Simulation summary

When Ta2NiS4 (P-3m1) is calculated with r2SCAN+rVV10, the energy barrier for interlayer sliding is 1.81 meV Å⁻² and the sliding barrier ΔE_slide (larger value if there are two inequivalent gaps) is 1.81 meV Å⁻².
When 1T-germanium disulphide is calculated with vdW-DF-cx, the energy barrier for interlayer sliding is 2.42 meV Å⁻² and the sliding barrier ΔE_slide (larger value if there are two inequivalent gaps) is 2.42 meV Å⁻².
When VO2 (P63/mmc) is calculated with r2SCAN+rVV10, the energy barrier for interlayer sliding is 1.39 meV Å⁻² and the sliding barrier ΔE_slide (larger value if there are two inequivalent gaps) is 1.39 meV Å⁻².